Simulation summary

| Crystal | Space group | Theory | Theoretical smallest vertical QP gap minus fundamental QP gap (G₀W₀ without e–h interaction) [eV] |
|---|---|---|---|
| Ba3O7Sr4 | Immm, no. 71 | G0W0@r2SCAN | 0.02 |
| NaNbN2 | R-3m | G0W0@r2SCAN | 0.27 |
| CdC6H9N9·3H2O | Cc, no. 9 | G0W0@r2SCAN | 0.02 |